With r2SCAN, we obtain for AgCuGa2Se4 (I-4, tetragonal) a magnetic moment of 0.00 μB/formula unit.

With r2SCAN, we obtain for HgTh2N2 (I4/mmm, tetragonal) a total spin moment of 0.00 μB/formula unit.

With r2SCAN+rVV10, we obtain for K2Sc2As2O7 (P-3m1, trigonal) a magnetic moment per formula unit of 0.00 μB.

Calculations on Tl3AgNp2S6 (C2/m) with r2SCAN+rVV10 yield a total spin moment of 0.00 μB per formula unit.